Calculated properties

Calculations on HfSnGeSiS<sub>8</sub> (P2) with MACE-MPA-0 (machine-learned potential) yield a unit-cell volume of 507.2 Å³, a number of formula units Z of 2 and a volume per atom of 21.14 Å³.

Calculations on 2H-VTe<sub>2</sub> with LDA yield a volume of the conventional unit cell of 139.7 Å³ and a number of atoms in the cell of 6.

With optB86b-vdW, we obtain for Rb<sub>2</sub>CaThO<sub>4</sub> (P2/m) a unit cell volume of 146.4 Å³ and a number of atoms in the cell of 8.

Calculations on Fr<sub>2</sub>NaPbF<sub>6</sub> (Fm-3m) with r²SCAN yield a unit cell volume of 782.0 Å³, a number of formula units Z of 4 and a volume per atom of 19.55 Å³.

Calculations on CdZnS<sub>2</sub> (P3m1) with revPBE yield a unit cell volume (16 atoms) of 383.8 Å³.

Calculations on Cu3Pb3Se5Te (P3m1) with r²SCAN yield a unit cell volume (Z = 1) of 276.7 Å³.

With r2SCAN+rVV10, we obtain for Sn3TeSeS (P21/m) a unit cell volume of 340.4 Å³ and a number of formula units Z of 2.

With MACE-MPA-0 (machine-learned potential), we obtain for HgB<sub>2</sub>TiO<sub>6</sub> (R-3) a conventional cell volume (hexagonal axes) of 326.6 Å³ and a number of atoms in the cell of 30.

With GGA-PBEsol, we obtain for VFePdNi (P2/m) a volume of the unit cell of 49.09 Å³ and a number of formula units Z of 1.

With rev-vdW-DF2, we obtain for W<sub>2</sub>S<sub>3</sub>Se (Cm) a unit-cell volume of 224.1 Å³ and a number of formula units Z of 2.

Calculations on Rh<sub>2</sub>GaAs (Pmc2<sub>1</sub>) with r2SCAN+rVV10 yield a unit-cell volume (8 atoms) of 120.6 Å³.

With BEEF-vdW, we obtain for NbSi<sub>2</sub>C<sub>3</sub> (Imm2) a unit cell volume (Z = 2) of 140.0 Å³ and a volume per atom of 11.67 Å³.

Calculations on Y<sub>3</sub>Zn<sub>11</sub> (Immm) with r2SCAN+rVV10 yield a unit cell volume (28 atoms) of 481.0 Å³.

With r²SCAN, we obtain for SrPd<sub>6</sub>Sb<sub>4</sub> (P-6m2) a cell volume V of 219.0 Å³ and a number of atoms in the cell of 11.

Calculations on Pt<sub>5</sub>Ga<sub>3</sub> (Pbam) with GGA-PBEsol yield a cell volume V (16 atoms) of 234.8 Å³ and a volume per atom of 14.68 Å³.

With r²SCAN, we obtain for HfNb2C3 (P-3m1) a unit cell volume of 69.81 Å³ and a number of atoms in the cell of 6.

With r²SCAN, we obtain for LaPdAuSn<sub>2</sub> (I-4m2) a unit cell volume of 238.2 Å³ and a number of formula units Z of 2.

Calculations on Mg<sub>3</sub>ZnTe<sub>4</sub> (P-43m) with HSEsol yield a unit cell volume (8 atoms) of 254.0 Å³.

With BEEF-vdW, we obtain for Ti<sub>2</sub>BiSb<sub>3</sub> (Fmm2) a volume of the unit cell of 546.1 Å³, a number of atoms in the cell of 24 and a volume per atom of 22.76 Å³.

With r2SCAN+U, we obtain for SrCuCrF6 (P212121) a cell volume (36 atoms) of 488.2 Å³.

Calculations on Ni<sub>5</sub>F<sub>12</sub> (P2/m) with r2SCAN+U yield a conventional cell volume of 193.8 Å³, a number of atoms in the cell of 17 and a volume per atom of 11.40 Å³.

With GGA-PBEsol, we obtain for YRh<sub>2</sub> (Fd-3m) a unit cell volume of 412.2 Å³ and a number of atoms in the cell of 24.

With PET-MAD-S 1.6 (machine-learned potential), we obtain for Al<sub>7</sub>P<sub>6</sub>As (Cm) a cell volume of 583.6 Å³ and a number of formula units Z of 2.

Calculations on Er<sub>2</sub>SbSe (R-3m) with mBEEF yield a volume of the unit cell (hexagonal axes, 12 atoms) of 338.3 Å³.